Calculated properties

r2SCAN+U run on kieserite-type CoSeO4·H2O, at 300 K finished: volumetric heat capacity at constant volume = 2.42 MJ/(m³ K)